InGaO3(10-10) covered by MgBr2(0001), fit 3; r2SCAN+rVV10; work of interfacial separation: 0.258 J/m2; minimum interfacial distance: 3.17 Å; interface dipole (ID): -0.324 eV
NpCeBa2O6 in Fm-3m; r2SCAN+U; abs(m_spin) on Np (SOC): 2.42 μ_B; net spin moment with SOC: 2.86 μB per formula unit
Ag3MgSc4 in Pmmm; DFT-r2SCAN; ρph(300 K) along the best-conducting direction (r2SCAN, SOC-corrected where applicable): 31.33 μΩ-cm
ThNdSb2 in I41/amd; r2SCAN+rVV10; ΔHf: -1.29 eV/atom
4H-Ge in P63/mmc; DFT-r2SCAN; specific heat capacity at 300 K: 0.319 kJ/(kg K)
MgAgAsO4 in I-4, temperature: 300 K; DFT-r2SCAN; median free path ℓ of the phonons that carry heat: 15 nm; median velocity of the phonons responsible for heat conduction: 1.8 km s⁻¹; median lifetime of heat-carrying phonons: 9.9 ps
RbK3As2O5 in Cm; DFT-r2SCAN; rubidium electric field gradient (Vzz): 7.99 ×10²¹ V/m²; asymmetry parameter of the electric field gradient at Rb: 0.06; Rb NQCC (absolute value): 25.8 MHz; Rb NQR frequency ν_NQR (highest line): 12.9 MHz
GaAs(110) with a PaOBr3(001) overlayer; r2SCAN+rVV10 with HSE06 band edges; valence band lineup (PaOBr3 measured from GaAs): -2.20 eV; conduction band lineup (PaOBr3 measured from GaAs): -0.705 eV
CrFeMgO4 in Imma, temperature: 300 K; r2SCAN+U; median free path ℓ of the phonons that carry heat: 180 nm; median velocity of the phonons responsible for heat conduction: 4.3 km s⁻¹; median lifetime of heat-carrying phonons: 35 ps
Al3PdZr2 in R-3m, uniaxially strained by +3% along [1-100], zero transverse strain; EAM (force field) (remark: doubtful: it relaxed to a cell whose proportions differ from the given one's by over 8%; without LO-TO splitting); highest phonon wavenumber at q = 0 (without LO–TO splitting): 368 cm^-1
selenate jarosite RbFe3Se2O14H6; DFT-HSE06; largest sphere-integrated Fe moment magnitude: 4.09 μ_B
NbLi3O4 in Pmn21; DFT-r2SCAN; phonon cut-off frequency ν_max: 867 cm^-1; frequency of the highest longitudinal optical (LO) mode at the Γ point: 867 cm^-1; phonon band centre: 406 cm^-1; Debye temperature θD from the average phonon frequency: 778 K; largest phonon DOS gap: 125 cm^-1; zero-point energy: 75.5 meV/atom
Zr2Mg(10-11) surface in R-3m; r2SCAN+rVV10; E_surf: 1.60 J/m2
ZrLa2S5 in Pnma; DFT-r2SCAN; C44: 55.4 GPa; C55: 29.9 GPa; C66: 51.3 GPa
Al3IrSc4 in Pmmm, neutral Al vacancy defect (v_Al) (next to 4 Al, 2 Ir and 8 Sc), 32 atoms per supercell; DFT-r2SCAN; average outward relaxation of the first-neighbor shell around the defect: -0.043 Å; maximum host-atom displacement Δr_max: 0.138 Å
Zn4MgO5 in P3m1; DFT-HSE06; ion-clamped dielectric constant: 3.50; refr. index: 1.87; refractive index anisotropy (Δn): 0.001; optical reflectivity at photon energies below Eg: 0.092; electronic polarizability: 12.8 Å³ per formula unit